Compound; Space group; System; Functional; Result
In2Ga2NAs3; P3m1, #156; -; PBEsol; "reflectance at 589 nm 35.06 %; RI at 589 nm 3.745; optical constant k at λ = 589 nm 0.744; RI at 193 nm 1.286; optical constant k at λ = 193 nm 2.389"
Li4(OH)3Br; P2_1/m, #11; -; r²SCAN shifted to the HSE06 gap; "refractive index extrapolated to infinite wavelength 1.53; ε_∞ 2.33; RI at 589 nm 1.54; long-wavelength Δn 0.012; 589 nm birefringence 0.012; V_d 50"
Fm-3m Ag(111) on P63/mmc Ta4AlC3(0001); -; -; r²SCAN+rVV10; "interface separation energy 3.17 J m-2; shortest distance across the interface 2.74 Å; V_CPD -0.234 eV"
KIrO3; Pn-3; -; r2SCAN; enthalpy of formation -1.23 eV atom⁻¹
SrTiPt2In; I-4m2; -; vdW-DF3-opt1; mean atomic volume 21.3 Å^3/atom
Mg3Sn2O7; Cmc2_1, #36; -; r²SCANh, of the electrons alone, at long wavelengths; "refractive index anisotropy (Δn) 0.017; n 1.860"
CoAl2O4 spinel; -; -; r²SCAN+U; "elongation at peak tensile stress 24 %; ideal tensile strength along ⟨100⟩ 26.6 GPa"
LaPd2Ga; P63/mmc; on the lattice of ScPd2Ga; PBEsol; "phonon-limited basal-plane resistivity at 300 K 13.09 μΩ-cm; phonon-limited resistivity along the c axis at 300 K 30.07 μΩ-cm; dimensionless electron–phonon coupling λ_el-ph 0.368; electron MFP at 300 K 7.946 nm"
LaGa2Al; Cmcm; -; r2SCAN; g(E_F) 0.29 per eV per atom
CoGaSn2Te; P4/mmm, #123; -; r2SCAN; "CIE L* 82; colour parameter a* -1; colour coordinate b* -4; CIE 1976 a,b chroma 4"
Ti2V3B6; Cmmm, #65; -; r2SCAN; g(E_F) 0.24 per eV per atom
Sr2Pb2Cu3CmO8; P2/m, #10; -; r²SCAN+U; Cm spin moment magnitude (with SOC) 6.30 μ_B